Computed values

r2SCAN run on TiInSn in Cmcm finished: unit cell volume = 248.5 Å³, number of atoms in the cell = 12, volume per atom = 20.70 Å³
r2SCAN run on Cs2InCrI5Cl in I4mm (remark: not the ground state) finished: unit cell volume = 822.1 Å³, number of formula units Z = 2
SevenNet-l3i5+D3(BJ) (machine-learned potential) run on BaSrTi2O6 in Fm-3m finished: unit cell volume = 498.4 Å³, number of atoms in the cell = 40
SevenNet-0 (machine-learned potential) run on ordered Zr0.5Ti0.5O2 in Pmn2_1 finished: unit cell volume (12 atoms) = 159.7 Å³
SCAN run on CsInCl3 in Fm-3m finished: unit cell volume = 1325 Å³, number of formula units Z = 8, volume per atom = 33.12 Å³
PBE+D3(BJ) run on TaTi3Te8 in P-3m1 finished: unit cell volume (12 atoms) = 300.1 Å³
PET-OMat-S (machine-learned potential) run on Sn3PtSe4S4 in C2/m finished: unit cell volume = 609.7 Å³, number of formula units Z = 2, volume per atom = 25.40 Å³
r²SCAN+rVV10 run on AgAuSe2 in C2/m finished: unit cell volume = 178.6 Å³, number of formula units Z = 2
r2SCAN run on SrIr2Ga2 in I4/mmm finished: unit cell volume = 193.1 Å³, number of atoms in the cell = 10, volume per atom = 19.31 Å³
rev-vdW-DF2 run on ReWSe2Te2 in P-6m2 finished: unit cell volume = 139.3 Å³, number of atoms in the cell = 6
PBEsol run on Ga5As4Sb in Cm finished: unit cell volume = 481.4 Å³, number of formula units Z = 2
r²SCAN+U run on RbBrF4 in I4/mcm finished: unit cell volume = 469.9 Å³, number of atoms in the cell = 24, volume per atom = 19.58 Å³